First-principles data

* SrScAu in P4/nmm: r²SCAN shear modulus 14.6 GPa, Young's modulus 39.5 GPa, Poisson ratio 0.35, density 6.38 g/cm³, hydrostatic bulk modulus 44.2 GPa, universal anisotropy index 0.07
* trigonal FePt2O6 in P-31m, evaluated at temperature T = 300 K: r²SCAN frequency below which heat is carried (50%) 91 cm-1, frequency below which heat is carried (90%) 280 cm-1
* AgAuO2 in P21/c, Ag on Au's site: HSE (remark: further charges may be stable) transition level above valence band (0/-1) 1.32 eV, transition level below conduction band (0/-1) 0.49 eV
* rhombohedral La6MoO12 in R-3: MS1 hole mass (harmonic mean over directions) 2.886 m_e